DFT results

[r2SCAN meta-GGA] CaLaPtGe₂ (C2/m) (remark: metallic, and in good metals electrons carry most of the heat): bulk modulus divided by modulus of rigidity = 1.92, longitudinal speed of sound = 4.17 km s⁻¹, shear-wave speed c_s = 2.31 km s⁻¹, mean sound velocity v_m = 2.57 km s⁻¹, Debye temperature T_D = 267 K, minimum lattice contribution to the thermal conductivity = 0.59 W/(m K)
[r2SCAN meta-GGA] delafossite CuNbN₂: bulk modulus divided by modulus of rigidity = 3.40, longitudinal speed of sound = 6.90 km s⁻¹, shear-wave speed c_s = 3.17 km s⁻¹, mean sound velocity v_m = 3.57 km s⁻¹, Debye temperature T_D = 460 K, minimum lattice contribution to the thermal conductivity = 1.4 W/(m K)
[r2SCAN meta-GGA] Bi₂MgRuO₆ (P2₁/c): bulk modulus divided by modulus of rigidity = 1.67, longitudinal speed of sound = 4.85 km s⁻¹, shear-wave speed c_s = 2.80 km s⁻¹, mean sound velocity v_m = 3.11 km s⁻¹, Debye temperature T_D = 399 K, minimum lattice contribution to the thermal conductivity = 1.1 W/(m K)
[r2SCAN+rVV10] SrYScTe₄ (P2/m): bulk modulus divided by modulus of rigidity = 1.54, longitudinal speed of sound = 3.64 km s⁻¹, shear-wave speed c_s = 2.15 km s⁻¹, mean sound velocity v_m = 2.38 km s⁻¹, Debye temperature T_D = 218 K, minimum lattice contribution to the thermal conductivity = 0.42 W/(m K)
[r2SCAN meta-GGA] Fe7InN2 (Fm-3m) (remark: metallic, and in good metals electrons carry most of the heat): bulk modulus divided by modulus of rigidity = 2.56, longitudinal speed of sound = 6.16 km s⁻¹, shear-wave speed c_s = 3.12 km s⁻¹, mean sound velocity v_m = 3.50 km s⁻¹, Debye temperature T_D = 463 K, minimum lattice contribution to the thermal conductivity = 1.4 W/(m K)
[r2SCAN meta-GGA] La₈ZnGa₂ (C2/m) (remark: metallic, and in good metals electrons carry most of the heat): bulk modulus divided by modulus of rigidity = 3.47, longitudinal speed of sound = 2.72 km s⁻¹, shear-wave speed c_s = 1.24 km s⁻¹, mean sound velocity v_m = 1.40 km s⁻¹, Debye temperature T_D = 133 K, minimum lattice contribution to the thermal conductivity = 0.29 W/(m K)
[r2SCAN meta-GGA] AgCu2PSe4 (I-42m): bulk modulus divided by modulus of rigidity = 3.25, longitudinal speed of sound = 4.04 km s⁻¹, shear-wave speed c_s = 1.89 km s⁻¹, mean sound velocity v_m = 2.12 km s⁻¹, Debye temperature T_D = 226 K, minimum lattice contribution to the thermal conductivity = 0.56 W/(m K)
[r2SCAN meta-GGA] Sr₂CaCu₃O₆ (P4/mmm) (remark: metallic, and in good metals electrons carry most of the heat): bulk modulus divided by modulus of rigidity = 2.15, longitudinal speed of sound = 5.65 km s⁻¹, shear-wave speed c_s = 3.03 km s⁻¹, mean sound velocity v_m = 3.38 km s⁻¹, Debye temperature T_D = 422 K, minimum lattice contribution to the thermal conductivity = 1.1 W/(m K)